DFT results

| Compound | Symmetry | Case | Method | Remark | Result |
|---|---|---|---|---|---|
| Pb0.5Sr0.5TiO3/LaLu0.25Al0.75O3 interface (substrate: SrTiO3(001)) | - | - | a dielectric-dependent hybrid+SOC | this method failed a lab check: barrier for electrons | CBO (second layer relative to the first layer) 2.707 eV |
| InTaSe2 | P-6m2 | - | r2SCAN meta-GGA | - | In 5s contribution to N(EF) in states per eV per In atom 0.11; In 5p contribution to N(EF) in states per eV per In atom 0.58; Ta 5d contribution to N(EF) in states per eV per Ta atom 0.89; Se 4p contribution to N(EF) in states per eV per Se atom 0.14 |
| Y2Sc5Zr | Pbam | - | r2SCAN meta-GGA | - | largest spin magnetic moment in an atom-centered sphere 0.35 Bohr magnetons; energy change from the most favourable altermagnetic order to the most favourable competing order -0.3 meV per magnetic atom |
| Ti5Mo5Ge3Si3 | Cm | neutral Ti-on-Mo antisite (4-fold site), 32-atom cell, from the pure elements | SevenNet-l3i5 (machine-learned potential) | - | formation energy -0.6 eV |
| Li2SrSiO4 (lithium strontium orthosilicate) | I-42m | - | r2SCAN meta-GGA | - | magnetic moment 0.0 μB/atom |
| V3N2 | Pmn21 | (111) surface | r2SCAN meta-GGA | - | specific surface energy 2.5 J m-2 |
| Pd3AuGa2 | Ibam | - | r2SCAN meta-GGA | - | Pd 4d contribution to N(EF) in states per eV per Pd atom 0.16; Au 5d contribution to N(EF) in states per eV per Au atom 0.068; Ga 4s contribution to N(EF) in states per eV per Ga atom 0.10; Ga 4p contribution to N(EF) in states per eV per Ga atom 0.28 |
| 2H-zinc sulfide | - | S 2p core level, reference: 2H-TaS2, in space group 194 | r2SCAN meta-GGA | - | VBM-referenced binding energy (BE) 161.04 eV; core-level shift 0.23 eV; initial-state contribution to the core-level shift -0.58 eV; screening contribution to the core-level shift 0.81 eV |
| Sr6YAl(BO3)6 | R-3 | - | r2SCAN meta-GGA | - | hole polaron binding energy (Fröhlich model) 855 meV; electron Fröhlich polaron binding energy 157 meV |
| BaSr3Bi2O | I4mm | - | r2SCAN+SOC | - | valence-band spin splitting 0.00 meV; spin splitting of the conduction band 0.00 meV |
| TlHBr2 | I4/mcm | - | HSE06 hybrid DFT | - | calculated minimum direct energy gap 3.457 eV; hole effective mass mh* harmonically averaged over directions 0.603 m0 |
| NbCuSi | I4/mmm | - | r2SCAN meta-GGA | - | worst-axis resistivity scaling figure of merit ρ0 × λ 32.4 ×10⁻¹⁶ Ω m² |
| LuAP perovskite(001) surface | - | 5.1 Å film | r2SCAN meta-GGA | - | surface EA 2.0 eV |
| Zr2Si (dizirconium silicide) | I4/mcm | - | r2SCAN meta-GGA | - | r2SCAN square-wire resistivity ρ (w = 8 nm, T = 300 K, any SOC correction included) 20.0 μΩ cm; τ_Drude (300 K, r2SCAN, SOC-corrected where applicable) 19.1 fs; electrical resistivity due to phonon scattering at 77 K in the Ziman approximation, using r2SCAN with any correction for spin-orbit interaction 2.44 μΩ cm; r2SCAN plasma energy including any spin-orbit correction 3.54 eV; r2SCAN phonon-limited temperature coefficient of resistivity α at 300 K with any correction for spin-orbit coupling 0.380 % per K; maximum-to-minimum directional resistivity ratio from r2SCAN with any spin-orbit coupling correction 2.61 |
| Ca2Ir4Ga3Ge | P-4m2 | - | r2SCAN meta-GGA | - | color coordinate L* 82; CIE 1976 a* coordinate -1; yellowness (b*) 3; C* 3 |
| Sr2SnO2SeS | Cm | +1% biaxial strain in the (100) plane, other dimensions held | DFT (PBEsol) | - | static εr 19 |